Calculated properties

[r2SCAN] GaAlBi2 (I-42d, No. 122): conventional cell volume = 515.1 Å³, number of formula units Z = 4, volume per atom = 32.19 Å³